DFT results

Ag2In2SiSe6 [Cc]
functional: r2SCAN+rVV10
density: 5.58 g/cm3
formation energy with respect to competing phases: -19 meV per atom
cohesive energy per atom: 3.49 eV atom⁻¹
lab value: density 5.5941 g/cm³ (monoclinic, calculated from X-ray cell)